DFT results

With r2SCAN+rVV10, we obtain for Hf2Sb3Te [Pnnm] a volume of the unit cell of 582.2 Å³ and a number of formula units Z of 4.

Calculations on InAl7As7Sb [Cm] with DFT-PBEsol yield a cell volume of 775.2 Å³, a number of formula units Z of 2 and a volume per atom of 24.22 Å³.

With PET-MAD-S 1.6 (machine-learned potential), we obtain for Hf4AuGaN2 [P-6m2] a unit cell volume (Z = 1) of 125.1 Å³.

With DFT-HSE06, we obtain for Rb2AsF5 [I4mm] a volume of the unit cell of 324.5 Å³ and a number of formula units Z of 2.

Calculations on β-mercury with PET-MAD-S 1.6 (machine-learned potential) (remark: doubtful: it relaxed to a cell whose proportions differ from the given one's by over 8%) yield a unit cell volume of 54.04 Å³ and a number of atoms in the cell of 2.

Calculations on GeBi2Se2Te2 [R3m] with DFT (LDA) yield a volume of the unit cell (hexagonal axes, 21 atoms) of 594.0 Å³ and a volume per atom of 28.29 Å³.

With r2SCAN+U, we obtain for K2SrPuBr6 [P21/c] a volume of the conventional unit cell (20 atoms) of 733.2 Å³.

Calculations on AgCo3CrSe5 [R3m] with DFT-r2SCAN yield a volume of the conventional unit cell (hexagonal axes) of 638.1 Å³, a number of atoms in the cell of 30 and a volume per atom of 21.27 Å³.

With DFT-r2SCAN, we obtain for ordered HgGe0.5Si0.5Sb2 [I-4] a cell volume V of 494.7 Å³, a number of atoms in the cell of 16 and a volume per atom of 30.92 Å³.

Calculations on LaTeCl [Pnma] with DFT-r2SCAN yield a cell volume V (Z = 4) of 344.5 Å³.

Calculations on K2NaP [F-43m] with DFT (LDA) yield a unit cell volume (16 atoms) of 394.8 Å³ and a volume per atom of 24.68 Å³.

With PET-OMat-S (machine-learned potential), we obtain for 2H-zinc sulfide a unit cell volume (Z = 2) of 80.90 Å³.

Calculations on CsKBiF6 [P3m1] with SevenNet-0 (machine-learned potential) yield a cell volume V of 184.0 Å³ and a number of formula units Z of 1.

Calculations on Cs2ZnCoO4 [Fddd] with r2SCAN+U yield a conventional cell volume of 1329 Å³ and a number of formula units Z of 8.

With DFT-r2SCAN, we obtain for Hf3CN2 [P-3m1] a conventional cell volume of 71.48 Å³ and a number of formula units Z of 1.

Calculations on Sb2AsPF [C2/m] with PET-MAD-S 1.6 (machine-learned potential) yield a volume of the conventional unit cell (Z = 4) of 481.3 Å³ and a volume per atom of 24.07 Å³.

With DFT-r2SCAN, we obtain for LiHfIrAu [F-43m] a unit cell volume of 259.4 Å³ and a number of atoms in the cell of 16.

Calculations on GeSc2Te4 [Cccm] with SevenNet-0 (machine-learned potential) yield a unit cell volume of 835.4 Å³ and a number of formula units Z of 4.

With r2SCAN+D4, we obtain for Hf3Ge2 [P4/mbm] a unit cell volume (Z = 2) of 186.5 Å³.

Calculations on Ba2Cu2CoO2S2 [I4/mmm] with DFT-PBEsol yield a unit-cell volume (18 atoms) of 293.6 Å³ and a volume per atom of 16.31 Å³.

With vdW-DF3-opt2, we obtain for GeSbTe [P-3m1] a cell volume (Z = 2) of 174.5 Å³.

Calculations on HfTi3O8 [P-4m2] with SevenNet-0+D3(BJ) (machine-learned potential) yield a unit-cell volume of 145.9 Å³ and a number of formula units Z of 1.

Calculations on MgHg2Se3 [Imm2] with r2SCAN+rVV10 yield a unit cell volume of 335.0 Å³, a number of formula units Z of 2 and a volume per atom of 27.92 Å³.

With MACE-MPA-0 (machine-learned potential), we obtain for SrMnIrP2 [I-4m2] a conventional cell volume (10 atoms) of 181.3 Å³.